YbAg₃Cl₆ [P1̄]
functional: r2SCAN+rVV10
sizes of spin moments (with spin-orbit coupling, Yb): 0.66 μB

AlNpO₃ [R3̄c]
functional: r2SCAN+U
sizes of spin moments (with spin-orbit coupling, Np): 3.43 μB

RbCoIrCl₆ [C2]
functional: r2SCAN+U+rVV10
sizes of spin moments (with spin-orbit coupling, Co): 2.67 μB
net spin moment (with spin-orbit coupling): 3.00 μB per formula unit

NaTl₄Np₃S₈ [R3̄m]
functional: r2SCAN+rVV10
sizes of spin moments (with spin-orbit coupling, Np): 3.03 μB
net spin moment (with spin-orbit coupling): 9.58 μB per formula unit

AgV₄Te₈ [F4̄3m]
functional: r2SCAN+rVV10
sizes of spin moments (with spin-orbit coupling, V): 1.82 μB
sizes of spin moments (with spin-orbit coupling, Te): 0.12 μB
net spin moment (with spin-orbit coupling): 6.97 μB per formula unit

MnVI6 [C2/m]
functional: r2SCAN+U+rVV10
sizes of spin moments (with spin-orbit coupling, Mn): 4.44 μB
sizes of spin moments (with spin-orbit coupling, V): 2.02 μB
net spin moment (with spin-orbit coupling): 6.46 μB per formula unit

cuprosklodowskite (CuU₂Si₂O₁₀(OH)₂·6H₂O)
functional: r2SCAN meta-GGA
sizes of spin moments (with spin-orbit coupling, Cu): 0.73 μB
net spin moment (with spin-orbit coupling): 1.00 μB per formula unit

CrRh₃Ir₆ [P2₁/m]
functional: r2SCAN meta-GGA
sizes of spin moments (with spin-orbit coupling, Cr): 2.21 μB

rhombohedral PuGa₃
functional: r2SCAN meta-GGA
sizes of spin moments (with spin-orbit coupling, Pu): 4.67 μB

Na2BaNpBr8 [P2/m]
functional: r2SCAN+rVV10
sizes of spin moments (with spin-orbit coupling, Np): 2.82 μB

Cd₂PtPuO₆ [C2/m]
functional: r2SCAN+U
sizes of spin moments (with spin-orbit coupling, Pt): 0.25 μB
sizes of spin moments (with spin-orbit coupling, Pu): 2.32 μB
sizes of spin moments (with spin-orbit coupling, O): 0.10 μB
net spin moment (with spin-orbit coupling): 2.05 μB per formula unit

Eu₆UO₁₂ [R3̄]
functional: r2SCAN meta-GGA
sizes of spin moments (with spin-orbit coupling, Eu): 5.93 μB
net spin moment (with spin-orbit coupling): 35.86 μB per formula unit